Simulation summary

According to DFT (r2SCAN), zinc blende LiBr (remark: doubtful) has a unit-cell volume of 198.2 Å³, a number of formula units Z of 4 and a volume per atom of 24.78 Å³.
At the DFT-PBEsol level, cubic TiEuO3 shows a volume of the conventional unit cell (5 atoms) of 58.36 Å³.